Within r²SCAN, a (210)-oriented surface of Ba3MgO9PbU [P4/nmm, tetragonal] is found to have a surface formation energy of 1.0 J m⁻².
Within r²SCAN, a (01-11)-oriented surface of ordered Ge0.5Si0.5O2 [P3_121, trigonal] (terminated by half a plane of GeO2, with GeO2 and Si beneath) is found to have a surface formation energy of 1.3 J m⁻².
Within r²SCAN, a (10-10)-oriented surface of Os9W [P6_3/mmc, hexagonal] is found to have a surface formation energy of 3.5 J m⁻².
Within r²SCAN, a (120)-oriented surface of BaKSi2Te8TlZn2 [P222, orthorhombic] (remark: perhaps lowered by a distortion) is found to have a surface formation energy of 0.3 J m⁻².
The (0001) surface of PbNb3S6 [P63/mcm] (ending in half a plane of Pb over 3 S) was studied in r²SCAN, where its surface formation energy equals 0.3 J m⁻².
A (221)-oriented surface of BrF5 [Cmc2_1, orthorhombic] was studied in r2SCAN+rVV10, where its surface formation energy equals 0.1 J m⁻².
The (101) surface of Ti5ZnSb2 [I4/mcm] (6.9 Å film) was studied in PET-OMAD-S (machine-learned potential), where its surface formation energy equals 1.7 J m⁻².
Within r2SCAN+rVV10, a (001)-oriented surface of C6H5O4N3 [P-1, triclinic] is found to have a surface formation energy of 0.2 J m⁻².
Within r²SCAN, a (20-1)-oriented surface of AsCu2Li4S8Sb [Cm, monoclinic] (remark: perhaps lowered by a distortion) is found to have a surface formation energy of 0.3 J m⁻².
Within GGA-PBEsol, a (114)-oriented surface of Cd3Ti4 [I4/mmm, tetragonal] is found to have a surface formation energy of 1.8 J m⁻².
Within r²SCAN, the (001) surface of Ag2ZnP2O7 [P42/mnm] (ending in half a plane of Ag over 7 O) is found to have a surface formation energy of 0.4 J m⁻².
Within LDA, a (001)-oriented surface of PtSeTe [P2_1/m, monoclinic] (13.6 Å thick film) (remark: doubtful: it includes the strain energy of another functional's geometry) is found to have a surface formation energy of 1.0 J m⁻².
A (100)-oriented surface of Co3Mn4Ni [I4/mmm, tetragonal] (10.0 Å thick film) was studied in HSE (remark: doubtful: it includes the strain energy of another functional's geometry), where its surface formation energy equals 1.3 J m⁻².
Within r²SCAN, a (001)-oriented surface of Ba2NbO4 [I4/mmm, tetragonal] is found to have a surface formation energy of 0.5 J m⁻².
The (101) surface of ZnIn2Te4 [I-4] was studied in r2SCAN+rVV10, where its surface formation energy equals 0.5 J m⁻².
A (110)-oriented surface of AgAlCoTi [P4mm, tetragonal] (4.0 Å thick film) was studied in PET-OMat-S (machine-learned potential), where its surface formation energy equals 1.4 J m⁻².
A (11-28)-oriented surface of AsPtY [P6_3/mmc, hexagonal] was studied in r2SCAN+rVV10, where its surface formation energy equals 1.4 J m⁻².
The (100) surface of BeCdGe2P4 [I-4] (ending in half a plane of P over P) was studied in r²SCAN, where its surface formation energy equals 0.7 J m⁻².
Within r2SCAN+rVV10, a (105)-oriented surface of Ba6Bi3F8Sr [P4mm, tetragonal] is found to have a surface formation energy of 0.6 J m⁻².
A (010)-oriented surface of Ir2Mg2PdY3Zn [Amm2, orthorhombic] (Y-terminated, with Ir beneath) was studied in r²SCAN, where its surface formation energy equals 1.3 J m⁻².
The (11-1) surface of TiWO4 [P21/c] was studied in r2SCAN+rVV10, where its surface formation energy equals 1.9 J m⁻².
A (032)-oriented surface of Cu2S4SiZn [Pc, monoclinic] was studied in r²SCAN (remark: may be polar), where its surface formation energy equals 0.5 J m⁻².
Within r²SCAN, a (001)-oriented surface of Ge2Nd2PbZn6 [Amm2, orthorhombic] is found to have a surface formation energy of 0.9 J m⁻².
Within r²SCAN, a (310)-oriented surface of tetragonal BCr2 (NM calculation) is found to have a surface formation energy of 4.0 J m⁻².
A (100)-oriented surface of ordered CdTe0.2S0.8 [I-4m2, tetragonal] was studied in r2SCAN+rVV10, where its surface formation energy equals 0.5 J m⁻².
Within r²SCAN, the (110) surface of In2MoO6 [P42/mnm] is found to have a surface formation energy of 0.8 J m⁻².
A (10-1)-oriented surface of BBiS4Sr [C2/m, monoclinic] was studied in r2SCAN+rVV10, where its surface formation energy equals 0.3 J m⁻².
A (111)-oriented surface of FeTeTi [F-43m, cubic] (NM calculation) was studied in r²SCAN (remark: may be polar), where its surface formation energy equals 1.7 J m⁻².
Within r²SCAN, a (301)-oriented surface of Co8Zn [I4/mmm, tetragonal] (Co8Zn-terminated, with Co8Zn beneath) is found to have a surface formation energy of 2.2 J m⁻².
Within HISS, a (101)-oriented surface of Ag5HfMg4 [P4/mmm, tetragonal] (12.5 Å thick film) (remark: doubtful: it includes the strain energy of another functional's geometry) is found to have a surface formation energy of 1.2 J m⁻².
A (331)-oriented surface of ordered Hf0.5Ti0.5W2 [F-43m, cubic] was studied in r²SCAN, where its surface formation energy equals 3.4 J m⁻².
A (42-3)-oriented surface of Cr2MoV8 [C2/m, monoclinic] was studied in r²SCAN, where its surface formation energy equals 2.8 J m⁻².